First-principles data

At the r2SCAN+rVV10 level, ZnS2O6·6H2O (P-1) shows a Zn 3d electron count per atom (filled states) of 10, a centre of gravity of the occupied Zn 3d states with respect to the top of the valence band of -2.87 eV, a H 1s electron count per atom (filled states) of 0.3, a centre of gravity of the occupied H 1s states with respect to the top of the valence band of -6.70 eV, a S 3p electron count per atom (filled states) of 1.8 and a centre of gravity of the occupied S 3p states with respect to the top of the valence band of -6.45 eV.

According to r2SCAN+U+rVV10, KHgMnBr$_5$ (#15) has a Br 4p electron count per atom (filled states) of 5.6 and a centre of gravity of the occupied Br 4p states with respect to the top of the valence band of -1.57 eV.

At the r²SCAN level, Sc$_3$PdAuIn$_3$ (#174) shows a Sc 3d electron count per atom (filled states) of 1.8, an E$_F$-referenced center of mass of the occupied Sc 3d partial DOS of -2.07 eV, a Pd 4d electron count per atom (filled states) of 9.2, an E$_F$-referenced center of mass of the occupied Pd 4d partial DOS of -3.75 eV, an Au 5d electron count per atom (filled states) of 9.5 and an E$_F$-referenced center of mass of the occupied Au 5d partial DOS of -5.44 eV.

According to r²SCAN, Hf$_6$CN$_5$ (#12) has a Hf 5d electron count per atom (filled states) of 2.4, an E$_F$-referenced center of mass of the occupied Hf 5d partial DOS of -4.65 eV, a C 2p electron count per atom (filled states) of 3.3, an E$_F$-referenced center of mass of the occupied C 2p partial DOS of -4.42 eV, a N 2p electron count per atom (filled states) of 4.1 and an E$_F$-referenced center of mass of the occupied N 2p partial DOS of -5.71 eV.